Calculated properties

formula; symmetry; functional; remark; result
MoSe2 (0001) with a SrCl2 (111) overlayer; -; r2SCAN+rVV10; -; "interfacial work of separation 0.20 J/m²; shortest interatomic distance across the interface 3.34 Å; interface dipole 0.09 eV"
Sr2MgPd4Sb3; P-4m2, tetragonal; r²SCAN; metallic, and in good metals electrons carry most of the heat; "longitudinal speed of sound 3.94 km/s; transverse sound velocity 1.81 km/s; mean sound speed 2.04 km/s; Debye temperature 214 K; amorphous limit of the lattice thermal conductivity 0.52 W m⁻¹ K⁻¹"
Sr2BiIrO6; P2_1/c, monoclinic; r²SCAN; "has imaginary modes; without LO-TO splitting"; highest Γ-point phonon frequency 645 cm-1
C2H8Hg3NSb3Se8; Aem2, orthorhombic; r2SCAN + SOC; -; "spin splitting ΔEVB 83 meV; SOC-induced conduction-band spin splitting 6 meV"